When tetragonal Cr2O6Sb [#136] is calculated with r²SCAN, the volume of the unit cell (Z = 2) is 185.0 Å³.

When trigonal Nb2S3Se [#156] is calculated with GFN1-xTB (tight binding) (remark: doubtful: it relaxed to a cell whose proportions differ from the given one's by over 8%), the unit cell volume is 99.04 Å³ and the number of atoms in the cell is 6.

When tetragonal Cr2RhTa3 [#123] is calculated with r²SCAN, the unit cell volume is 90.33 Å³ and the number of atoms in the cell is 6.

When orthorhombic GaPd2 [#62] is calculated with LAK, the volume of the unit cell is 188.0 Å³ and the number of atoms in the cell is 12.

We ran r²SCAN on tetragonal AlCuV [#129] and found that its cell volume (Z = 2) is 79.32 Å³.

When CdCuO2 [Pmc21] is calculated with GGA-PBEsol, the unit cell volume (8 atoms) is 101.9 Å³.

We ran r²SCAN on Cs2HgClBr3 [Immm] and found that its cell volume is 544.1 Å³, its number of formula units Z is 2 and its volume per atom is 38.86 Å³.

We ran r²SCAN on monoclinic CoRh3Zr4 [#6] and found that its volume of the unit cell (8 atoms) is 140.8 Å³.

We ran r²SCAN on tetragonal As3In5Sb2 [#119] and found that its volume of the unit cell is 621.9 Å³, its number of atoms in the cell is 20 and its volume per atom is 31.09 Å³.

We ran GGA-PBEsol on tetragonal CdMgSe2 [#115] and found that its unit cell volume is 108.2 Å³ and its number of atoms in the cell is 4.

We ran SevenNet-l3i5+D3(BJ) (machine-learned potential) on monoclinic Al2As3In2Sb [#8] and found that its conventional cell volume (16 atoms) is 432.3 Å³ and its volume per atom is 27.02 Å³.

When tetragonal CoFe4Pt3 [#139] is calculated with PET-OMat-S (machine-learned potential), the conventional cell volume (Z = 2) is 214.1 Å³.